At the r²SCAN+rVV10 level, CoCO3 (R-3c) shows a spin moment at the Co site of 2.58 μB.
According to HSEsol, Co2Si (Pnma) has a spin moment at the Co site of 1.56 μB.